Computed values

AlB2-type TaB2, dilute Y impurity
functional: DFT (r2SCAN)
Y solution enthalpy: -1.52 eV
dissolution energy of yttrium at saturation: 0.06 eV
misfit volume of Y: 6.2 Å³